DFT results

| formula | space group | method | result |
|---|---|---|---|
| Ca3Pd2P3 | Cmcm | DFT (r2SCAN) | cell volume V (32 atoms) 644.8 Å³ |
| CsCl-type MgRh | Pm-3m | DFT-LDA | cell volume V 28.47 Å³; number of atoms in the cell 2 |
| trigonal Ag₂AuCl₃ | P-3m1 | DFT (PBEsol) | cell volume 121.2 Å³; number of atoms in the cell 6; volume per atom 20.21 Å³ |
| GdTi2Ni3Sn3 | P3m1 | DFT (r2SCAN) | cell volume V 169.7 Å³; number of atoms in the cell 9 |
| rhombohedral silver aluminum selenide | R-3m | SCAN+rVV10 | unit cell volume (hexagonal axes) 272.6 Å³; number of atoms in the cell 12 |
| AlTaO4 | C2/m | DFT (r2SCAN) | volume of the conventional unit cell 282.0 Å³; number of formula units Z 4 |
| Na3PO4 | P-421c | DFT (r2SCAN) | conventional cell volume 191.5 Å³; number of atoms in the cell 16; volume per atom 11.97 Å³ |
| SrIn2O4 | Fd-3m | hybrid DFT (HSE06) | volume of the conventional unit cell 844.5 Å³; number of formula units Z 8 |
| auricupride (Cu₃Au) | - | DFT (r2SCAN) | cell volume V 52.00 Å³; number of atoms in the cell 4 |
| CeNiGe3 | Cmmm | DFT (r2SCAN) | unit-cell volume (20 atoms) 375.4 Å³ |
| orthorhombic RbCO | Fmmm | DFT (r2SCAN) | unit cell volume (Z = 8) 444.0 Å³ |
| Al2Ga2SbAs3 | R3m | GFN1-xTB (tight binding) | cell volume V (hexagonal axes) 573.3 Å³; number of atoms in the cell 24; volume per atom 23.89 Å³ |